r²SCAN+U run on Li4CoSbO6 (space group C2), (001) surface, on: cation finished: E_ads (H2O, metal/metalloid ion site) = -1.10 eV, E_ads (NH3, metal/metalloid ion site) = -0.68 eV
r²SCAN+U run on orthorhombic titanium(III) oxide (Ti2O3) (space group Immm), (103) surface plane, on: cation (remark: with the H2O split) finished: E_ads (H2O, metal/metalloid ion site) = -0.96 eV, cation-site adsorption energy of H2O relative to that of NH3 = 0.09 eV